Simulation summary

| Crystal | Space group | System | Functional | Remark | Result |
|---|---|---|---|---|---|
| Te2SeO7 | Pmn21 | Al on Te's site | HSE06 | - | E(3−/−) - E_VBM 2.28 eV; E_CBM - E(3−/−) 2.27 eV |
| Fe2SnI8 | C2/m, monoclinic | - | r2SCAN+U+rVV10 | - | largest sphere-integrated spin magnetic moment 3.79 μB |
| AlBNP | P3m1, trigonal | ε_[1-100] = -2%, uniaxial | PBEsol | without LO-TO splitting | highest Γ-point phonon frequency 860 1/cm |
| Sc3ZnN | Cmcm, orthorhombic | - | r2SCAN | - | ΔEf -1.02 eV atom⁻¹ |
| KFeO3 | R3, rhombohedral | - | HSE06 | without LO-TO splitting | highest Γ-point phonon frequency 672 1/cm |
| Y10Ga3Bi3 | P-62m | - | r2SCAN | - | ΔEf -0.75 eV atom⁻¹ |
| amorphous Si0.68La0.26B0.06O0.83N0.68 | - | - | r2SCAN+rVV10 | a learned potential made the glass | electronic dielectric constant 3.57; static relative permittivity 11.9 |
| Ba3Ho2Cu2PtO10 | C2/m, monoclinic | - | r2SCAN | - | maximum phonon wavenumber 653 1/cm; highest LO phonon frequency at Γ 641 1/cm; phonon band center 286 1/cm; Debye characteristic temperature from the first moment of the phonon spectrum 549 K; width of the largest phonon bandgap 0 1/cm; zero-point energy correction 53.2 meV per atom |
| ZnInAlSe2S2 | C2, monoclinic | - | LDA | - | mean atomic volume 22.9 Å3/atom |
| Al3C | R-3m, rhombohedral | - | r2SCAN | - | interband ε2 at 0.5 eV 29; interband ε2 at 0.75 eV 28; interband ε2 at 1 eV 21; interband ε2 at 1.25 eV 14; interband ε2 at 1.5 eV 17; interband ε2 at 2 eV 18 |
| (100) NaCl-type mercury selenide surface | - | top layer HgSe, then HgSe | r2SCAN | - | azimuthally averaged tensile surface stress 1.5 N/m |
| Ba3SrRhO6 | R-3c | at 600 K | r2SCAN | - | cubic anharmonicity of the forces at classical thermal amplitudes as a percentage of the harmonic term 22; four-phonon share of heat-carrying phonon scattering in per cent 6; percentage of lattice thermal conductivity from wave-like tunnelling 21 |